Computed values

Crystal	Space group	Theory	Result
Rb2CrF5	Pnma	r2SCAN+U	⟨q_Bader⟩(Rb) 0.91 e; ⟨q_Bader⟩(Cr) 2.04 e; ⟨q_Bader⟩(F) -0.77 e
C19H19FeN	No. 4	r2SCAN+rVV10	⟨q_Bader⟩(N) -1.24 e; ⟨q_Bader⟩(H) 0.06 e; ⟨q_Bader⟩(Fe) 0.84 e; ⟨q_Bader⟩(C) -0.04 e
α-CuInSe2	-	r2SCAN	⟨q_Bader⟩(Cu) 0.42 e; ⟨q_Bader⟩(In) 1.10 e; ⟨q_Bader⟩(Se) -0.76 e
Na2MoO3(SeO3)	No. 198	r2SCAN	⟨q_Bader⟩(Na) 0.90 e; ⟨q_Bader⟩(Mo) 2.78 e; ⟨q_Bader⟩(Se) 2.07 e; ⟨q_Bader⟩(O) -1.11 e
LiAu5	No. 65	r2SCAN	⟨q_Bader⟩(Li) 0.88 e; ⟨q_Bader⟩(Au) -0.18 e
Mg2Ni2AuZn5	P4/mbm	r2SCAN	⟨q_Bader⟩(Mg) 1.58 e; ⟨q_Bader⟩(Ni) -0.90 e; ⟨q_Bader⟩(Au) -0.94 e; ⟨q_Bader⟩(Zn) -0.08 e
Na3AcBi2Te6	C2/m	r2SCAN+rVV10	⟨q_Bader⟩(Na) 0.85 e; ⟨q_Bader⟩(Bi) 0.89 e; ⟨q_Bader⟩(Ac) 1.91 e; ⟨q_Bader⟩(Te) -1.04 e
SrMgCuZn2	Imm2	r2SCAN	⟨q_Bader⟩(Sr) 1.34 e; ⟨q_Bader⟩(Mg) 1.37 e; ⟨q_Bader⟩(Cu) -1.14 e; ⟨q_Bader⟩(Zn) -0.78 e
AcSi3N5	P212121	r2SCAN	⟨q_Bader⟩(Ac) 2.20 e; ⟨q_Bader⟩(Si) 3.18 e; ⟨q_Bader⟩(N) -2.35 e
RbKAgCl3	No. 11	r2SCAN+rVV10	⟨q_Bader⟩(Rb) 0.86 e; ⟨q_Bader⟩(K) 0.84 e; ⟨q_Bader⟩(Ag) 0.51 e; ⟨q_Bader⟩(Cl) -0.74 e
Rh2PtZn	Cm	r2SCAN	⟨q_Bader⟩(Rh) -0.06 e; ⟨q_Bader⟩(Pt) -0.44 e; ⟨q_Bader⟩(Zn) 0.57 e
PbCl2-type ThS2	No. 62	r2SCAN	⟨q_Bader⟩(Th) 2.39 e; ⟨q_Bader⟩(S) -1.20 e
BaGa2As2O7	No. 155	r2SCAN	⟨q_Bader⟩(Ba) 1.71 e; ⟨q_Bader⟩(Ga) 1.96 e; ⟨q_Bader⟩(As) 1.76 e; ⟨q_Bader⟩(O) -1.31 e
Ca4BiO(PO4)3	No. 11	r2SCAN	⟨q_Bader⟩(Ca) 1.66 e; ⟨q_Bader⟩(Bi) 2.02 e; ⟨q_Bader⟩(P) 3.86 e; ⟨q_Bader⟩(O) -1.56 e
Cs2Ag2SrI6	C2/m	r2SCAN+rVV10	⟨q_Bader⟩(Cs) 0.85 e; ⟨q_Bader⟩(Ag) 0.32 e; ⟨q_Bader⟩(Sr) 1.53 e; ⟨q_Bader⟩(I) -0.65 e
TbRhIn5	No. 123	r2SCAN	⟨q_Bader⟩(Tb) 1.35 e; ⟨q_Bader⟩(Rh) -0.99 e; ⟨q_Bader⟩(In) -0.07 e